At the PBE0 level, the (Li_{Zn}–W_{In}) defect complex in indium gallium zinc oxide (InGaZnO₄) in P2/m (ordered arrangement of the alloy atoms) shows a binding energy (positive if they attract) (Li_Zn(-1) + W_In(+2) → Li_Zn–W_In(+1)) of 0.75 eV and a binding energy (positive if they attract) (Li_Zn(-1) + W_In(+1) → Li_Zn–W_In(0)) of 0.37 eV.
According to r2SCAN meta-GGA, Pd₇O₈ in Pm-3 has a colour CIELAB (L*) of 75, a colour CIELAB (a*) of -1, a colour CIELAB (b*) of 8 and a colour CIELAB (C*) of 8.